Computed values

compound	space group	functional	remark	result
BaNi2P3	Cmcm	r2SCAN meta-GGA	-	elastic constant C11 173 GPa; elastic constant C12 31.6 GPa; elastic constant C13 50.4 GPa; elastic constant C22 61.1 GPa; elastic constant C23 44.4 GPa; elastic constant C33 112 GPa
Ba₃ZnSi₂	P2₁/c, no. 14	r2SCAN meta-GGA	-	elastic constant C44 9.9 GPa; elastic constant C55 10.4 GPa; elastic constant C66 13.5 GPa; elastic constant C15 -1.4 GPa; elastic constant C25 2.4 GPa; elastic constant C35 -1.9 GPa
Ta₆O	C2/m, no. 12	r2SCAN meta-GGA	-	elastic constant C11 348 GPa; elastic constant C12 182 GPa; elastic constant C13 172 GPa; elastic constant C22 318 GPa; elastic constant C23 181 GPa; elastic constant C33 347 GPa
BaV2F12	C2	r2SCAN+rVV10 and r2SCAN	-	elastic constant C11 40.3 GPa; elastic constant C12 13.9 GPa; elastic constant C13 11.0 GPa; elastic constant C22 46.5 GPa; elastic constant C23 10.6 GPa; elastic constant C33 42.2 GPa
Cs₅SiP₃	Pnma, no. 62	r2SCAN+rVV10	-	elastic constant C11 39.0 GPa; elastic constant C12 16.4 GPa; elastic constant C13 9.2 GPa; elastic constant C22 33.3 GPa; elastic constant C23 12.0 GPa; elastic constant C33 26.7 GPa
Ti(SeO3)2	R3	r2SCAN+rVV10	-	elastic constant C15 -0.4 GPa
Y4C2BiS	P-6m2	r2SCAN meta-GGA	-	elastic constant C11 180 GPa; elastic constant C12 57.8 GPa; elastic constant C13 49.7 GPa; elastic constant C33 182 GPa; elastic constant C44 53.0 GPa
Sr₃Cu₂O₄F₂	I4/mmm, no. 139	r2SCAN meta-GGA	-	elastic constant C11 220 GPa; elastic constant C12 82.9 GPa; elastic constant C13 49.4 GPa; elastic constant C33 171 GPa; elastic constant C44 24.9 GPa; elastic constant C66 77.7 GPa
Ca₈Ir₂Cu	Cm, no. 8	r2SCAN meta-GGA	-	elastic constant C11 64.7 GPa; elastic constant C12 17.2 GPa; elastic constant C13 16.3 GPa; elastic constant C22 63.3 GPa; elastic constant C23 20.5 GPa; elastic constant C33 45.2 GPa
Ca₂YMgS₄	P2/m, no. 10	r2SCAN meta-GGA	-	elastic constant C11 130 GPa; elastic constant C12 39.8 GPa; elastic constant C13 47.2 GPa; elastic constant C22 136 GPa; elastic constant C23 48.5 GPa; elastic constant C33 127 GPa
BPS4	P222	r2SCAN+rVV10	-	elastic constant C44 12.6 GPa; elastic constant C55 12.6 GPa; elastic constant C66 0.5 GPa
MgAg₅Zn₂	I4/mmm, no. 139	r2SCAN meta-GGA	elastically unstable	elastic constant C11 97.0 GPa; elastic constant C12 98.6 GPa; elastic constant C13 90.6 GPa; elastic constant C33 109 GPa; elastic constant C44 57.8 GPa; elastic constant C66 64.9 GPa
ScMgAg₂	Fm-3m, no. 225	r2SCAN meta-GGA	-	elastic constant C11 105 GPa; elastic constant C12 69.0 GPa; elastic constant C44 47.5 GPa
RhIr₂Al₃	P4/mmm, no. 123	r2SCAN meta-GGA	-	elastic constant C11 393 GPa; elastic constant C12 163 GPa; elastic constant C13 165 GPa; elastic constant C33 389 GPa; elastic constant C44 136 GPa; elastic constant C66 137 GPa
Zr3NiRu2	P4/mmm	r2SCAN meta-GGA	-	elastic constant C11 303 GPa; elastic constant C12 108 GPa; elastic constant C13 112 GPa; elastic constant C33 276 GPa; elastic constant C44 63.4 GPa; elastic constant C66 59.0 GPa
disilicon hexabromide	C2/m, no. 12	r2SCAN+rVV10	-	elastic constant C11 19.2 GPa; elastic constant C12 4.2 GPa; elastic constant C13 2.6 GPa; elastic constant C22 19.7 GPa; elastic constant C23 2.7 GPa; elastic constant C33 21.3 GPa
copper zinc tin sulphide	I-4, no. 82	r2SCAN meta-GGA	-	elastic constant C11 102 GPa; elastic constant C12 63.9 GPa; elastic constant C13 64.4 GPa; elastic constant C33 104 GPa; elastic constant C44 45.3 GPa; elastic constant C66 44.7 GPa
HfFe₆Sn₆	P6/mmm, no. 191	r2SCAN meta-GGA	-	elastic constant C11 220 GPa; elastic constant C12 72.8 GPa; elastic constant C13 51.6 GPa; elastic constant C33 236 GPa; elastic constant C44 47.6 GPa
NaMgF3	Pm-3m	r2SCAN meta-GGA	-	elastic constant C11 166 GPa; elastic constant C12 35.7 GPa; elastic constant C44 39.5 GPa
Ca₂PtSn₂	C2/m, no. 12	r2SCAN meta-GGA	-	elastic constant C44 34.1 GPa; elastic constant C55 36.8 GPa; elastic constant C66 27.1 GPa; elastic constant C15 -1.0 GPa; elastic constant C25 9.4 GPa; elastic constant C35 0.4 GPa
La2GaGe	Amm2	r2SCAN meta-GGA	-	elastic constant C44 32.9 GPa; elastic constant C55 31.8 GPa; elastic constant C66 63.8 GPa
C4H4BaO6	P212121	r2SCAN+rVV10	-	elastic constant C44 21.9 GPa; elastic constant C55 15.1 GPa; elastic constant C66 41.5 GPa
Tl₂AgTaS₄	P2₁/c, no. 14	r2SCAN+rVV10	-	elastic constant C11 47.5 GPa; elastic constant C12 21.7 GPa; elastic constant C13 18.1 GPa; elastic constant C22 49.5 GPa; elastic constant C23 26.7 GPa; elastic constant C33 47.6 GPa
LaIr	P6₃/mmc, no. 194	r2SCAN meta-GGA	-	elastic constant C11 138 GPa; elastic constant C12 77.4 GPa; elastic constant C13 78.2 GPa; elastic constant C33 154 GPa; elastic constant C44 30.0 GPa